Computed values

## Ta2Nb4Mo (space group P-1)
r2SCAN results
states at Fermi level with spin-orbit coupling: 1.17 per eV per atom

## InTi/amorphous HfO2 stack
r2SCAN results
remark: a learned potential made the glass; this method failed a lab check: effective work function on HfO₂
effective work function: 3.721 eV